{"formula": "Er2Ni2Sn", "sg": "P4/mbm", "xc": "r²SCAN", "DOS(EF) (with SOC) [per eV per atom]": 0.54}
{"formula": "Mg8PdGa2", "sg": "C2/m", "xc": "r²SCAN", "bandwidth of hyperbolic dispersion [eV]": 0.00, "mean imaginary part of the interband dielectric function from 800 to 2500 nm": 47}
{"formula": "tetragonal KMgSb (potassium magnesium antimonide)", "sg": "#129", "case": "conduction-band electrons", "xc": "HSE06 + spin-orbit coupling", "S at carrier concentration 1e+18 cm⁻³ and T = 600 K [μV K⁻¹]": -480, "S at carrier concentration 1e+19 cm⁻³ and T = 600 K [μV K⁻¹]": -287, "S at carrier concentration 1e+20 cm⁻³ and T = 600 K [μV K⁻¹]": -134, "S at carrier concentration 1e+21 cm⁻³ and T = 600 K [μV K⁻¹]": -84}
{"formula": "orthorhombic Al₂CuGaGe₂Sc₃", "sg": "#38", "xc": "LDA (VWN)", "computed VBM–CBM gap [eV]": 0.00}
{"formula": "hexagonal CGeTaV", "sg": "#186", "xc": "r²SCAN", "tantalum electric field gradient (Vzz) [×10²¹ V/m²]": 4.08, "electric field gradient asymmetry η at the tantalum nucleus": 0.00, "unsigned quadrupole coupling constant (QCC) of Ta [MHz]": 313, "highest-frequency Ta NQR line [MHz]": 67.0, "vanadium electric field gradient (Vzz) [×10²¹ V/m²]": -0.17, "electric field gradient asymmetry η at the vanadium nucleus": 0.00}
{"formula": "trigonal TlCoBiCl₆ (thallium cobalt bismuth chloride)", "sg": "#149", "case": "(112̄0)-oriented surface, 10.0 Å slab", "xc": "r²SCAN+rVV10", "largest single-site spin moment (m_max) [Bohr magnetons]": 2.642}
{"formula": "orthorhombic MgBeS₂ (magnesium beryllium sulfide)", "sg": "#33", "xc": "r²SCAN", "V/N [Å3/atom]": 18.2}
{"formula": "LaAl25O38", "sg": "P-6m2", "xc": "HSE", "computed minimum direct band gap [eV]": 1.70, "density [g/cm3]": 4.01, "decomposition energy ΔEd (compound minus competing phases) [meV atom⁻¹]": 82}
{"formula": "NbMo3Mn8", "sg": "P3m1", "xc": "r²SCAN", "niobium electric field gradient (Vzz) [×10²¹ V/m²]": 4.09, "electric field gradient asymmetry η at the niobium nucleus": 0.75, "unsigned quadrupole coupling constant (QCC) of Nb [MHz]": 31.7, "highest-frequency Nb NQR line [MHz]": 5.03}
{"formula": "monoclinic Au₂BaSeSiTe₃", "sg": "#8", "case": "with the lattice vectors of BaAg₂SiTe₃Se", "xc": "r²SCAN", "frequency of the lowest Γ-point optical mode (negative values denote imaginary frequencies) [cm-1]": 11.11}
{"formula": "C-type Dy₂O₃", "case": "Y_Dy defect, 8a (0, 0, 0), allowed μi giving the lowest defect ΔHf", "xc": "r²SCAN with HSE06 band edges", "defect formation energy E^f for a mid-gap Fermi level [eV]": -0.06}
{"formula": "monoclinic Rb₂CeCu₃Te₅ (rubidium cerium copper telluride)", "sg": "#12", "xc": "r²SCAN+rVV10", "average Bader volume per Rb atom [Å3]": 27.9, "average Bader volume per Ce atom [Å3]": 21.7, "average Bader volume per Cu atom [Å3]": 15.2, "average Bader volume per Te atom [Å3]": 41.1}
{"formula": "TeSe3O", "sg": "P1", "case": "+3% biaxial strain in the (001) plane", "xc": "DFT-LDA", "computed VBM–CBM gap [eV]": 1.03}
{"formula": "ScPtAlSi", "sg": "C2/m", "xc": "r²SCAN", "E_form [eV atom⁻¹]": -1.00}
{"formula": "cubic Hf-Ga compound HfGa₁₂", "sg": "#204", "xc": "r²SCAN", "computed band gap in the presence of spin-orbit coupling [eV]": 0.00}
{"formula": "orthorhombic Y-Sn compound YSn", "sg": "#63", "xc": "r²SCAN", "spin contribution to the total magnetic moment with SOC [μB per formula unit]": 0.08}